Calculated properties

According to r²SCAN+rVV10, CsVS2 in C2/c (at 600 K) has a frequency below which heat is carried (50%) of 87 cm-1 and a frequency below which heat is carried (90%) of 320 cm-1.
At the r²SCAN+rVV10 level, WMoS4 in P-3m1 (at 600 K) shows a frequency below which heat is carried (50%) of 112 cm-1 and a frequency below which heat is carried (90%) of 154 cm-1.
At the DFT (r2SCAN) level, BaAl4S7 in Pmn21 (at 600 K) shows a frequency below which heat is carried (50%) of 132 cm-1 and a frequency below which heat is carried (90%) of 433 cm-1.
According to r²SCAN+U, clinopyroxene FeNaGe2O6 (at 600 K) has a frequency below which heat is carried (50%) of 68 cm-1 and a frequency below which heat is carried (90%) of 295 cm-1.
At the DFT (r2SCAN) level, Li2MoO6Te in P21/c (at 300 K) shows a frequency below which heat is carried (50%) of 48 cm-1 and a frequency below which heat is carried (90%) of 132 cm-1.
At the DFT (r2SCAN) level, B19 IrW (at 300 K) shows a frequency below which heat is carried (50%) of 124 cm-1 and a frequency below which heat is carried (90%) of 158 cm-1.
At the DFT (r2SCAN) level, Mg2GaO2(BO3) in Pbam (at 600 K) shows a frequency below which heat is carried (50%) of 108 cm-1 and a frequency below which heat is carried (90%) of 309 cm-1.
At the DFT (r2SCAN) level, V5S8 in C2/m (at 600 K) shows a frequency below which heat is carried (50%) of 68 cm-1 and a frequency below which heat is carried (90%) of 131 cm-1.
According to r²SCAN+rVV10, Nb2Cs5S4Br9 in Immm (at 300 K) has a frequency below which heat is carried (50%) of 22 cm-1 and a frequency below which heat is carried (90%) of 54 cm-1.